* PtCo<sub>3</sub> in No. 25: r2SCAN meta-GGA bare plasma frequency ω<sub>pl</sub> 5.77 eV, v<sub>F</sub>,rms 4.81 ×10⁵ m/s, product of electrical resistivity ρ and carrier mean free path λ 9.18 ×10⁻¹⁶ Ω m², minimum plasma energy ħω_p 5.36 eV, maximum plasma frequency 6.23 eV, ρλ product along the best axis 7.39 ×10⁻¹⁶ Ω m²
* Eu<sub>3</sub>As<sub>2</sub>S<sub>8</sub> in No. 167: r2SCAN+rVV10 ΔE<sub>hull</sub> 39 meV/atom, E<sub>coh</sub> 4.15 eV per atom, ρ 4.41 g cm⁻³
* Nb<sub>2</sub>Bi<sub>2</sub>SrO<sub>9</sub> in No. 36, vacancy on the niobium sublattice: r2SCAN with HSE06 band edges (+/0) CTL above the VBM 0.86 eV, (+/0) CTL below the CBM 2.77 eV, (0/-) CTL above the VBM 1.43 eV, (0/-) CTL below the CBM 2.21 eV, (-/2-) CTL above the VBM 1.68 eV, (-/2-) CTL below the CBM 1.96 eV
* RhGaF<sub>6</sub> in No. 148, holes in the valence band: HSE06 with spin–orbit coupling (remark: The holes are so heavy that they may hop rather than move in bands, which the calculation assumes) S at carrier concentration 1e+18 cm⁻³ and T = 300 K 837 μV K⁻¹, S at carrier concentration 1e+19 cm⁻³ and T = 300 K 639 μV K⁻¹, S at carrier concentration 1e+20 cm⁻³ and T = 300 K 440 μV K⁻¹, S at carrier concentration 1e+21 cm⁻³ and T = 300 K 240 μV K⁻¹
* MoPr<sub>2</sub>B<sub>2</sub>O<sub>9</sub> in No. 2: r2SCAN meta-GGA hole effective mass at 12° from the normal to the ac plane 3.0 mₑ, hole effective mass along the a axis 12 mₑ
* MgPt3Sn5 in C2/c: r2SCAN meta-GGA computed band gap in the presence of spin-orbit coupling 0.00 eV
* PtY<sub>4</sub>TeSe<sub>2</sub> in No. 10: HSE06 hybrid DFT computed electronic band gap 0.0 eV
* LaAsS in No. 62: HSE06 with spin–orbit coupling S (undoped, τ ∝ 1/DOS, 600 K) -29 μV K⁻¹, S (undoped, τ ∝ 1/DOS, 900 K) -14 μV K⁻¹